Calculated properties

Compound; Symmetry; Theory; Enthalpy of formation [eV per atom]
Y2ZrPd9; P4/mmm; r²SCAN; -0.88